crystal  space group  case  functional  remark  result
RbHoO2  R-3m  -  r²SCAN  -  electron density of states mass 1.3 m_e; effective density of conduction states at 300 K 3.7e+19 per cm³; distance to the next conduction band 2.57 eV; hole mass 2.1 m_e; hole density of states mass 6.7 m_e; effective density of valence states at 300 K 4.4e+20 per cm³
Hf4Co7Ge6  Im-3m  -  r²SCAN  -  quadrupole coupling size (Ge) 24.2 MHz; highest NQR line (Ge) 4.03 MHz
ZnPd₂AuO₆  Cmmm, no. 65  -  r²SCAN  -  states at the Fermi level per eV per atom of its element (Zn 3d) 0.002; states at the Fermi level per eV per atom of its element (Pd 4d) 0.27; states at the Fermi level per eV per atom of its element (Au 5d) 0.047; states at the Fermi level per eV per atom of its element (O 2p) 0.077
Sc₆NiSn₂  P6̄2m, no. 189  -  r²SCAN  -  shear modulus 42.6 GPa; Young's modulus 108 GPa; Poisson ratio 0.27; density 4.74 g/cm³; hydrostatic bulk modulus 76.2 GPa; universal anisotropy index 0.66
Y4CoCu3  Pmm2  -  r²SCAN  -  states at the Fermi level per eV per atom of its element (Y 4d) 0.87; states at the Fermi level per eV per atom of its element (Co 3d) 0.52; states at the Fermi level per eV per atom of its element (Cu 3d) 0.067
Na₂AgUS₄  P2/m, no. 10  -  r²SCAN  -  nearest neighbours (U–S) 2.54 Å; nearest neighbours (Ag–S) 2.67 Å; nearest neighbours (Na–S) 2.79 Å
CaGaO(BO3)  Ccc2  -  r²SCAN  -  distance to the next valence band 0.00 eV
TiCr₂B₂  I4/mmm, no. 139  -  r²SCAN  -  volume 9.9 Å³/atom
MgHgO₂  R3̄m, no. 166  -  PBEsol on HSE06 bands+SOC  -  electron mobility at 300 K (mean over directions) 139.4 cm²/(V s); electron mobility at 300 K (in the basal plane) 177.0 cm²/(V s); electron mobility at 300 K (along c) 64.30 cm²/(V s)
AgAuSn₄  I4̄m2, no. 119  -  r²SCAN  -  permittivity at 633 nm (ε1) -35; permittivity at 633 nm (ε2) 21
Mn5Si3-type Zr₅Si₃  P6₃/mcm, no. 193  (101̄2)-oriented surface  r²SCAN  -  surface energy 1.88 J/m2
ZnAl₂SnN₄  Pc, no. 7  -  r²SCAN  -  electronic permittivity by r2SCAN 5.20
Zr₃In/4H-SiC(0001) metal-semiconductor junction  -  -  r2SCAN with HSE06 band edges  this method failed its lab check  electron barrier 0.94 eV; hole barrier 2.20 eV
MnFe₂Ni  I4/mmm, no. 139  -  r²SCAN  -  site moments (Mn) -3.44 μB; site moments (Fe) 2.72 μB; site moments (Ni) 0.35 μB
Rb2CuSbCl6  Fm-3m  -  r2SCAN+rVV10  -  electrons per atom (filled shells, Rb 4p) 6.0; band centre from the valence band top (filled shells, Rb 4p) -11.44 eV; electrons per atom (filled shells, Cu 3d) 9.8; band centre from the valence band top (filled shells, Cu 3d) -1.45 eV; electrons per atom (filled shells, Sb 5s) 1.9; band centre from the valence band top (filled shells, Sb 5s) -8.61 eV
YNbRh₂Sb₂  Pmn2₁, no. 31  p-type transport  HSE06+SOC  -  Seebeck coefficient at 300 K (doping 1e+18 per cm³) 493 μV/K; Seebeck coefficient at 300 K (doping 1e+19 per cm³) 298 μV/K; Seebeck coefficient at 300 K (doping 1e+20 per cm³) 122 μV/K; Seebeck coefficient at 300 K (doping 1e+21 per cm³) 55 μV/K
Sc₃ZnC₂  P6₃/mmc, no. 194  -  r²SCAN  -  plasma frequency 3.25 eV; rms Fermi velocity 3.07 ×10⁵ m/s; resistivity times mean free path 20.5 ×10⁻¹⁶ Ω m²; lowest plasma frequency 1.56 eV; highest plasma frequency 3.83 eV; resistivity times mean free path along best axis 16.2 ×10⁻¹⁶ Ω m²
Sc₃Pt₂  R3̄, no. 148  -  r²SCAN  -  wavelength (dip in reflectance) 410 nm; reflectance (dip in reflectance) 35 %
C₂H₁₀N₂OSe₃W  P2₁/c, no. 14  on the lattice of C2H10N2OS3W  r2SCAN+D3(BJ)  -  hole mass (harmonic mean over directions) 2.565 m_e
Cu2Al2TeS3  C2  Te vacancy  r2SCAN with HSE06 band edges  -  unpaired electrons (charge +2) 0.00; unpaired electrons (charge 0) 0.00; unpaired electrons (charge -1) 1; unpaired electrons (charge -2) 0.00
Sr₂Ca₃P₄  P2₁/c, no. 14  p-type transport  HSE06+SOC  -  Seebeck coefficient at 300 K (doping 1e+18 per cm³) 580 μV/K; Seebeck coefficient at 300 K (doping 1e+19 per cm³) 384 μV/K; Seebeck coefficient at 300 K (doping 1e+20 per cm³) 205 μV/K; Seebeck coefficient at 300 K (doping 1e+21 per cm³) 78 μV/K
BaCaAgF7  P21/c  -  r²SCAN  -  mean electron mass 33.00 m_e
MgPbF₆  R3̄, no. 148  Sn atom occupying a Pb lattice site, 1 in 4  evGW0@r2SCAN  -  calculated widest gap near the Fermi level 7.686 eV; calculated gap between filled and empty levels 7.686 eV
BaPtO3  C2/m  -  r²SCAN  -  energy above hull 29 meV/atom; cohesive energy 4.96 eV/atom; density 8.66 g/cm³; formation energy with spin-orbit coupling -1.725 eV/atom
AlSb/In₀.₁₈₇₅Al₀.₃₁₂₅Ga₀.₅Sb heterojunction on GaSb(001)  -  -  HSE06+SOC  -  electron barrier from the first layer into the second -0.178 eV; hole barrier from the first layer into the second -0.369 eV; calculated first layer's gap 1.456 eV; calculated second layer's gap 0.909 eV
Ba₂VH₆  Fm3̄m, no. 225  -  r²SCAN  -  field gradient Vzz (Ba) 0.122 ×10²¹ V/m²; field gradient's asymmetry (Ba) 0.00; quadrupole coupling size (Ba) 0.697 MHz; highest NQR line (Ba) 0.349 MHz; field gradient Vzz (V) -0.03 ×10²¹ V/m²; field gradient's asymmetry (V) 0.00
Co2Ni3Pt5Cu6  P1  P1 order with 47% unlike pairs  BEEF-vdW  -  net moment 0.36 μB/atom
FrYbTe₂  R3̄m, no. 166  -  r2SCAN+rVV10  -  states at the Fermi level 0.99 per eV per atom
Ag₄RhF₇  F4̄3m, no. 216  -  r²SCAN  -  field gradient Vzz (Ag) 3.75 ×10²¹ V/m²; field gradient's asymmetry (Ag) 0.00; field gradient Vzz (Rh) 0.00 ×10²¹ V/m²
La3RhSn3  C2/m  -  r²SCAN  -  nearest neighbours (Rh–Sn) 2.70 Å; nearest neighbours (Sn–Sn) 2.97 Å; nearest neighbours (La–Rh) 3.16 Å; nearest neighbours (La–Sn) 3.28 Å
SrHfP₂  R3m, no. 160  -  PBEsol  without LO-TO splitting  top optical phonon 329 cm-1
Mg2P2Se6  R-3  electrons  HSE06+SOC  -  Seebeck coefficient at 900 K (doping 1e+18 per cm³) -708 μV/K; Seebeck coefficient at 900 K (doping 1e+19 per cm³) -510 μV/K; Seebeck coefficient at 900 K (doping 1e+20 per cm³) -313 μV/K; Seebeck coefficient at 900 K (doping 1e+21 per cm³) -136 μV/K